DFT results

Q: What does r2SCAN+SOC give for cadmium oxide [P63mc] (remark: The undoped crystal's own electrons and holes change the coefficient by 10 μV/K or more up to 10¹⁹ per cm³ at 300 K, up to 10²⁰ at 600 K and up to 10²⁰ at 900 K, and the second set's often at heavier doping and lower temperature too. Those values, of which some even have their sign reversed, hang on the gap, and on giving electrons and holes the same relaxation time. r2SCAN usually makes a gap too narrow)?
A: The intrinsic S at T = 600 K (DOS scattering model) is -45 uV/K and the intrinsic S at T = 900 K (DOS scattering model) is -37 uV/K.

Q: What does r²SCAN give for KFe2Se3 [Cmcm]?
A: The magnetization M is 0.00 μB/atom.